compound, space group, method, result
MoO3-II, P2_1/m, r²SCAN+D4, unit-cell volume 100.5 Å³; number of atoms in the cell 8; volume per atom 12.56 Å³
strontium silicide (SrSi), Cmcm, PBEsol, unit-cell volume 214.4 Å³; number of atoms in the cell 8